{"formula": "Fe2P-type Pd₂Ge", "xc": "GGA-PBEsol", "unit-cell volume (9 atoms) [Å³]": 132.3}
{"formula": "SrBi4Ti4O15", "sg": "Cmc21", "xc": "r²SCAN", "unit-cell volume (96 atoms) [Å³]": 1227}
{"formula": "ZnSiPSb", "sg": "Cc", "xc": "CHGNet 0.3.0 (machine-learned potential)", "unit-cell volume (16 atoms) [Å³]": 377.5}
{"formula": "Ti₄C₃Si", "sg": "Pmm2", "xc": "GGA-PBEsol", "unit-cell volume (Z = 1) [Å³]": 96.59, "volume per atom [Å³]": 12.07}